Rh2LaSrN2 (P-4m2, tetragonal) | DFT-r2SCAN | Sr 4d partial density of states at the Fermi level per eV per Sr atom: 0.15 | La 5d partial density of states at the Fermi level per eV per La atom: 0.19 | La 4f partial density of states at the Fermi level per eV per La atom: 0.045 | Rh 4d partial density of states at the Fermi level per eV per Rh atom: 0.49 | N 2p partial density of states at the Fermi level per eV per N atom: 0.24
In3V4Ta2C3 (C2/c, monoclinic) | DFT-r2SCAN | Ta 5d partial density of states at the Fermi level per eV per Ta atom: 0.45 | V 3d partial density of states at the Fermi level per eV per V atom: 1.12 | In 5s partial density of states at the Fermi level per eV per In atom: 0.010 | In 5p partial density of states at the Fermi level per eV per In atom: 0.14 | C 2p partial density of states at the Fermi level per eV per C atom: 0.054
Cu2InTe2S (Cc) | r2SCAN+rVV10 | Cu 3d partial density of states at the Fermi level per eV per Cu atom: 0.48 | In 5s partial density of states at the Fermi level per eV per In atom: 0.013 | In 5p partial density of states at the Fermi level per eV per In atom: 0.071 | Te 5s partial density of states at the Fermi level per eV per Te atom: 0.012 | Te 5p partial density of states at the Fermi level per eV per Te atom: 0.67 | S 3p partial density of states at the Fermi level per eV per S atom: 0.43
Ir5Nb4Ti (P4/mmm, tetragonal) | DFT-r2SCAN | Ti 3d partial density of states at the Fermi level per eV per Ti atom: 0.69 | Nb 4d partial density of states at the Fermi level per eV per Nb atom: 0.91 | Ir 5d partial density of states at the Fermi level per eV per Ir atom: 0.36
Cu5Pt (C2/m, monoclinic) | DFT-r2SCAN | Pt 5d partial density of states at the Fermi level per eV per Pt atom: 0.28 | Cu 3d partial density of states at the Fermi level per eV per Cu atom: 0.12
MnCl3F4 (P-1, triclinic) | r2SCAN+rVV10 | Mn 3d partial density of states at the Fermi level per eV per Mn atom: 0.25 | Cl 3p partial density of states at the Fermi level per eV per Cl atom: 0.68 | F 2p partial density of states at the Fermi level per eV per F atom: 0.027
Mo6AgSe4S4 (P1, triclinic) | DFT-r2SCAN | Ag 4d partial density of states at the Fermi level per eV per Ag atom: 0.11 | Mo 4d partial density of states at the Fermi level per eV per Mo atom: 0.89 | Se 4p partial density of states at the Fermi level per eV per Se atom: 0.28 | S 3p partial density of states at the Fermi level per eV per S atom: 0.32
Rh7Sc3As4 (C2/m, monoclinic) | DFT-r2SCAN | Sc 3d partial density of states at the Fermi level per eV per Sc atom: 0.55 | Rh 4d partial density of states at the Fermi level per eV per Rh atom: 0.63 | As 4s partial density of states at the Fermi level per eV per As atom: 0.021 | As 4p partial density of states at the Fermi level per eV per As atom: 0.32
Ir5Mn2GeB2 (P4/mbm, tetragonal) | DFT-r2SCAN | Mn 3d partial density of states at the Fermi level per eV per Mn atom: 0.11 | Ir 5d partial density of states at the Fermi level per eV per Ir atom: 0.19 | Ge 4s partial density of states at the Fermi level per eV per Ge atom: 0.021 | Ge 4p partial density of states at the Fermi level per eV per Ge atom: 0.071 | B 2p partial density of states at the Fermi level per eV per B atom: 0.071
AgScGe (P-6m2, hexagonal) | DFT-r2SCAN | Sc 3d partial density of states at the Fermi level per eV per Sc atom: 0.32 | Ag 4d partial density of states at the Fermi level per eV per Ag atom: 0.033 | Ge 4s partial density of states at the Fermi level per eV per Ge atom: 0.004 | Ge 4p partial density of states at the Fermi level per eV per Ge atom: 0.064
ZnAg2Ca4 (R-3m, rhombohedral) | DFT-r2SCAN | Ca 3d partial density of states at the Fermi level per eV per Ca atom: 0.91 | Ag 4d partial density of states at the Fermi level per eV per Ag atom: 0.034 | Zn 3d partial density of states at the Fermi level per eV per Zn atom: 0.005
Ag4LaCa2Sr (R-3m, rhombohedral) | DFT-r2SCAN | Sr 4d partial density of states at the Fermi level per eV per Sr atom: 0.80 | Ca 3d partial density of states at the Fermi level per eV per Ca atom: 0.47 | La 5d partial density of states at the Fermi level per eV per La atom: 1.37 | La 4f partial density of states at the Fermi level per eV per La atom: 0.13 | Ag 4d partial density of states at the Fermi level per eV per Ag atom: 0.039
NbFeTe2 (Pmna, orthorhombic) | r2SCAN+rVV10 | Fe 3d partial density of states at the Fermi level per eV per Fe atom: 0.44 | Nb 4d partial density of states at the Fermi level per eV per Nb atom: 0.69 | Te 5s partial density of states at the Fermi level per eV per Te atom: 0.006 | Te 5p partial density of states at the Fermi level per eV per Te atom: 0.13
Mn5Ge3 (I4/mcm, tetragonal) | DFT-r2SCAN | Mn 3d partial density of states at the Fermi level per eV per Mn atom: 0.50 | Ge 4s partial density of states at the Fermi level per eV per Ge atom: 0.014 | Ge 4p partial density of states at the Fermi level per eV per Ge atom: 0.16
UAg5Cl12 (P-1, triclinic) | r2SCAN+rVV10 | Ag 4d partial density of states at the Fermi level per eV per Ag atom: 0.38 | U 6d partial density of states at the Fermi level per eV per U atom: 0.004 | U 5f partial density of states at the Fermi level per eV per U atom: 0.040 | Cl 3p partial density of states at the Fermi level per eV per Cl atom: 0.21
Al2Ni7Ca3 (R-3m, rhombohedral) | DFT-r2SCAN | Ca 3d partial density of states at the Fermi level per eV per Ca atom: 0.27 | Ni 3d partial density of states at the Fermi level per eV per Ni atom: 0.67 | Al 3p partial density of states at the Fermi level per eV per Al atom: 0.48
In2Ba3Si4 (C2/m, monoclinic) | DFT-r2SCAN | Ba 5d partial density of states at the Fermi level per eV per Ba atom: 0.15 | In 5s partial density of states at the Fermi level per eV per In atom: 0.013 | In 5p partial density of states at the Fermi level per eV per In atom: 0.032 | Si 3p partial density of states at the Fermi level per eV per Si atom: 0.23
Pt2FeZr (I4/mmm, tetragonal) | DFT-r2SCAN | Zr 4d partial density of states at the Fermi level per eV per Zr atom: 0.56 | Fe 3d partial density of states at the Fermi level per eV per Fe atom: 0.67 | Pt 5d partial density of states at the Fermi level per eV per Pt atom: 0.13
Th3LaN4 (Cmmm, orthorhombic) | DFT-r2SCAN | La 5d partial density of states at the Fermi level per eV per La atom: 0.66 | La 4f partial density of states at the Fermi level per eV per La atom: 0.088 | Th 6d partial density of states at the Fermi level per eV per Th atom: 0.40 | Th 5f partial density of states at the Fermi level per eV per Th atom: 0.26 | N 2p partial density of states at the Fermi level per eV per N atom: 0.052
Sr3PdIn3Ge2 (P-62m) | DFT-r2SCAN | Sr 4d partial density of states at the Fermi level per eV per Sr atom: 0.30 | Pd 4d partial density of states at the Fermi level per eV per Pd atom: 0.15 | In 5s partial density of states at the Fermi level per eV per In atom: 0.086 | In 5p partial density of states at the Fermi level per eV per In atom: 0.39 | Ge 4s partial density of states at the Fermi level per eV per Ge atom: 0.018 | Ge 4p partial density of states at the Fermi level per eV per Ge atom: 0.39
Al6Zr2Sc (P6/mmm, hexagonal) | DFT-r2SCAN | Sc 3d partial density of states at the Fermi level per eV per Sc atom: 0.50 | Zr 4d partial density of states at the Fermi level per eV per Zr atom: 0.75 | Al 3p partial density of states at the Fermi level per eV per Al atom: 0.13
Ba2SrAl2Sn2 (Immm) | DFT-r2SCAN | Ba 5d partial density of states at the Fermi level per eV per Ba atom: 0.45 | Sr 4d partial density of states at the Fermi level per eV per Sr atom: 0.43 | Al 3p partial density of states at the Fermi level per eV per Al atom: 0.22 | Sn 5s partial density of states at the Fermi level per eV per Sn atom: 0.005 | Sn 5p partial density of states at the Fermi level per eV per Sn atom: 0.12
Ga9Pd2Lu3 (Immm, orthorhombic) | DFT-r2SCAN | Lu 5d partial density of states at the Fermi level per eV per Lu atom: 0.28 | Lu 4f partial density of states at the Fermi level per eV per Lu atom: 0.001 | Pd 4d partial density of states at the Fermi level per eV per Pd atom: 0.12 | Ga 4s partial density of states at the Fermi level per eV per Ga atom: 0.031 | Ga 4p partial density of states at the Fermi level per eV per Ga atom: 0.089
NiCo2La2 (C2/m, monoclinic) | DFT-r2SCAN | La 5d partial density of states at the Fermi level per eV per La atom: 0.54 | La 4f partial density of states at the Fermi level per eV per La atom: 0.077 | Co 3d partial density of states at the Fermi level per eV per Co atom: 0.51 | Ni 3d partial density of states at the Fermi level per eV per Ni atom: 0.48